According to r²SCAN+rVV10, MoK2O4 (C2/m, no. 12) has a magnetic moment of 0.00 μB/formula unit. According to DFT-r2SCAN, Cd2Rh2Na2B (I4/mmm, no. 139) has a magnetic moment of 0.00 μB/formula unit.